{"compound": "ordered RuSb0.5As1.5", "space_group": "Pm", "method": "r2SCAN", "EFG tensor eigenvalue Vzz for Sb [×10²¹ V/m²]": -27.5, "asymmetry parameter η of the Sb EFG tensor": 0.76, "size of the Sb NMR quadrupolar coupling CQ [MHz]": 362, "position of the highest-frequency peak in the antimony NQR spectrum [MHz]": 99.4}
{"compound": "La9Sn3C2", "space_group": "P-3m1", "method": "r2SCAN", "EFG tensor eigenvalue Vzz for C [×10²¹ V/m²]": 0.10, "asymmetry parameter η of the C EFG tensor": 0.00}
{"compound": "Ti3AuO", "space_group": "Pm-3m", "method": "r2SCAN", "EFG tensor eigenvalue Vzz for Ti [×10²¹ V/m²]": -1.05, "asymmetry parameter η of the Ti EFG tensor": 0.00, "size of the Ti NMR quadrupolar coupling CQ [MHz]": 6.24, "position of the highest-frequency peak in the titanium NQR spectrum [MHz]": 1.34, "EFG tensor eigenvalue Vzz for Au [×10²¹ V/m²]": 0.00, "EFG tensor eigenvalue Vzz for O [×10²¹ V/m²]": 0.00}
{"compound": "La2VN3", "space_group": "C2/c", "method": "r2SCAN", "EFG tensor eigenvalue Vzz for V [×10²¹ V/m²]": -4.17, "asymmetry parameter η of the V EFG tensor": 0.58, "size of the V NMR quadrupolar coupling CQ [MHz]": 5.24, "position of the highest-frequency peak in the vanadium NQR spectrum [MHz]": 1.08}
{"compound": "RbMgHF2", "space_group": "P4/mmm", "method": "r2SCAN", "EFG tensor eigenvalue Vzz for Rb [×10²¹ V/m²]": -0.48, "asymmetry parameter η of the Rb EFG tensor": 0.00, "size of the Rb NMR quadrupolar coupling CQ [MHz]": 1.54, "position of the highest-frequency peak in the rubidium NQR spectrum [MHz]": 0.772, "EFG tensor eigenvalue Vzz for Mg [×10²¹ V/m²]": 0.23, "asymmetry parameter η of the Mg EFG tensor": 0.00}
{"compound": "Mg2HfZr3N6", "space_group": "C2/m", "method": "r2SCAN", "EFG tensor eigenvalue Vzz for Mg [×10²¹ V/m²]": 0.06, "asymmetry parameter η of the Mg EFG tensor": 1, "size of the Mg NMR quadrupolar coupling CQ [MHz]": 0.305, "position of the highest-frequency peak in the magnesium NQR spectrum [MHz]": 0.081, "EFG tensor eigenvalue Vzz for Hf [×10²¹ V/m²]": 2.02, "asymmetry parameter η of the Hf EFG tensor": 0.49}
{"compound": "Ra2CdWO6", "space_group": "Fm-3m", "method": "r2SCAN", "EFG tensor eigenvalue Vzz for Ra [×10²¹ V/m²]": 0.00, "EFG tensor eigenvalue Vzz for Cd [×10²¹ V/m²]": 0.00, "EFG tensor eigenvalue Vzz for W [×10²¹ V/m²]": 0.00, "EFG tensor eigenvalue Vzz for O [×10²¹ V/m²]": 3.12, "asymmetry parameter η of the O EFG tensor": 0.00, "size of the O NMR quadrupolar coupling CQ [MHz]": 1.93}
{"compound": "LaPtBi2", "space_group": "P4/nmm", "method": "r²SCAN+rVV10", "EFG tensor eigenvalue Vzz for La [×10²¹ V/m²]": -4.56, "asymmetry parameter η of the La EFG tensor": 0.00, "size of the La NMR quadrupolar coupling CQ [MHz]": 22.7, "position of the highest-frequency peak in the lanthanum NQR spectrum [MHz]": 4.87}
{"compound": "La4Si2O7Se3", "space_group": "I41/amd", "method": "r2SCAN", "EFG tensor eigenvalue Vzz for Si [×10²¹ V/m²]": -2.73, "asymmetry parameter η of the Si EFG tensor": 0.90}
{"compound": "Ti2Cr4Ge3C3", "space_group": "C2/c", "method": "r2SCAN", "EFG tensor eigenvalue Vzz for Ti [×10²¹ V/m²]": -1.05, "asymmetry parameter η of the Ti EFG tensor": 0.52, "size of the Ti NMR quadrupolar coupling CQ [MHz]": 6.25, "position of the highest-frequency peak in the titanium NQR spectrum [MHz]": 1.30}
{"compound": "ScNi6Ge4", "space_group": "P-6m2", "method": "r2SCAN", "EFG tensor eigenvalue Vzz for Sc [×10²¹ V/m²]": -2.08, "asymmetry parameter η of the Sc EFG tensor": 0.00, "size of the Sc NMR quadrupolar coupling CQ [MHz]": 11.0, "position of the highest-frequency peak in the scandium NQR spectrum [MHz]": 2.37}
{"compound": "Rb3NaTh2Te6", "space_group": "C2/m", "method": "r²SCAN+rVV10", "EFG tensor eigenvalue Vzz for Na [×10²¹ V/m²]": 0.53, "asymmetry parameter η of the Na EFG tensor": 0.09, "size of the Na NMR quadrupolar coupling CQ [MHz]": 1.34, "position of the highest-frequency peak in the sodium NQR spectrum [MHz]": 0.669, "EFG tensor eigenvalue Vzz for Th [×10²¹ V/m²]": 8.11, "asymmetry parameter η of the Th EFG tensor": 0.92}
{"compound": "MgIr2Zn6", "space_group": "R-3m", "method": "r2SCAN", "EFG tensor eigenvalue Vzz for Mg [×10²¹ V/m²]": -4.02, "asymmetry parameter η of the Mg EFG tensor": 0.00, "size of the Mg NMR quadrupolar coupling CQ [MHz]": 19.4, "position of the highest-frequency peak in the magnesium NQR spectrum [MHz]": 5.81, "EFG tensor eigenvalue Vzz for Zn [×10²¹ V/m²]": 5.54, "asymmetry parameter η of the Zn EFG tensor": 0.17}
{"compound": "NbRuPt2", "space_group": "P4/mmm", "method": "r2SCAN", "EFG tensor eigenvalue Vzz for Nb [×10²¹ V/m²]": 0.43, "asymmetry parameter η of the Nb EFG tensor": 0.00, "size of the Nb NMR quadrupolar coupling CQ [MHz]": 3.35, "position of the highest-frequency peak in the niobium NQR spectrum [MHz]": 0.558, "asymmetry parameter η of the Ru EFG tensor": 0.00}
{"compound": "NbV3O8", "space_group": "Cm", "method": "r²SCAN+U", "EFG tensor eigenvalue Vzz for Nb [×10²¹ V/m²]": -6.82, "asymmetry parameter η of the Nb EFG tensor": 0.34, "size of the Nb NMR quadrupolar coupling CQ [MHz]": 52.8, "position of the highest-frequency peak in the niobium NQR spectrum [MHz]": 8.71}
{"compound": "O3-LiCrO2", "method": "r²SCAN+U", "EFG tensor eigenvalue Vzz for Li [×10²¹ V/m²]": 0.034, "asymmetry parameter η of the Li EFG tensor": 0.08, "size of the Li NMR quadrupolar coupling CQ [MHz]": 0.032, "position of the highest-frequency peak in the lithium NQR spectrum [MHz]": 0.016, "EFG tensor eigenvalue Vzz for Cr [×10²¹ V/m²]": -0.31, "asymmetry parameter η of the Cr EFG tensor": 0.61}